Calculated properties

HSE06 with spin–orbit coupling run on Cd3O2S (space group Cc), p-type carriers finished: highest power factor normalised by the relaxation time at 300 K with a Seebeck coefficient of magnitude no less than 100 microvolts per K = 7.2 ×10¹⁰ W/(m K² s)
r2SCAN meta-GGA run on MgCuP2O7 (space group C2) finished: atomic volume = 10.7 Å3/atom
r2SCAN+rVV10 run on amorphous Zr57Hf43 oxide (remark: a learned potential made the glass; this method failed its lab check; its conductivities tend to be low) finished: κ_AF at 100 K = 0.449 W/(m K), κ_AF at 150 K = 0.637 W/(m K), κ_AF at 200 K = 0.775 W/(m K), κ_AF at 250 K = 0.873 W/(m K), κ_AF at 400 K = 1.03 W/(m K), κ_AF at 500 K = 1.08 W/(m K)
r2SCAN meta-GGA run on InAu4Cu8 (space group Pmm2) finished: N(E_F) including spin-orbit coupling = 0.31 per eV per atom
HSE06 hybrid DFT run on CsMnF4 (space group P4/n), (110) surface, ending in F over CsMnF2, from the bulk band edges finished: CBM depth below vacuum = 3.56 eV
r2SCAN+rVV10 run on BaAg2GeTe3S (space group P1) finished: electron effective mass m_e* at 24° to [111] = 0.34 m₀, electron effective mass m_e* at 20° to [101] = 0.49 m₀, conduction-band effective mass along the [1−1−1] axis = 0.65 m₀
r2SCAN meta-GGA run on Au5Ni2La5 (space group C2/m) finished: theoretical VBM–CBM gap = 0.00 eV
r2SCAN meta-GGA run on ZnRu3Nb2 (space group Cmmm) finished: modulus of rigidity (G) = 101 GPa, modulus of elasticity in tension = 266 GPa, Poisson ratio (ν) = 0.31, ρ_calc = 10.2 g cm⁻³, bulk modulus under hydrostatic loading = 237 GPa, elastic anisotropy index Aᵁ = 0.06
r2SCAN+rVV10 run on glassy H0.43Si0.3N0.17O0.1 (mass density 2.040 g cm⁻³) (remark: a learned potential made the glass; this method failed its lab check; its conductivities tend to be low) finished: κ_AF at 300 K = 0.564 W/(m K), thermal diffusivity α at 300 K = 0.306 mm²/s
r2SCAN meta-GGA run on RhLa2Si (space group Amm2) finished: La 5d partial density of states at the Fermi level per eV per La atom = 1.12, La 4f partial density of states at the Fermi level per eV per La atom = 0.12, Rh 4d partial density of states at the Fermi level per eV per Rh atom = 0.52, Si 3p partial density of states at the Fermi level per eV per Si atom = 0.50
r2SCAN+rVV10 run on In5Te6 (space group R-3m) finished: formation energy from the elements = -0.40 eV/atom
r2SCAN+rVV10 with HSE06 band edges run on CaAl4O7(100) grown on Bi2TeO6(110) finished: valence band offset E_v(film) − E_v(substrate) = -0.63 eV, conduction band offset E_c(film) − E_c(substrate) = 2.28 eV
r2SCAN+rVV10 run on NiSi(111)/CsAuCl3(112) interface (remark: this method failed a lab check: work of separation) finished: W_sep = 1.68 J m-2
HSE06 hybrid DFT run on 2H-tungsten(IV) sulfide, Ta_W-V_W pair finished: pairing energy (Fermi level at the valence band maximum, isolated defects minus complex) = 0.30 eV, pairing energy (Fermi level in the middle of the gap, isolated defects minus complex) = -0.14 eV, pairing energy (neutral pair from neutral constituents, isolated defects minus complex) = 0.30 eV
r2SCAN meta-GGA run on RhMgSb (space group F-43m) finished: atomic volume = 19.9 Å3/atom
r2SCAN meta-GGA run on Sn7TiO16 (space group Immm) finished: atomic volume = 11.9 Å3/atom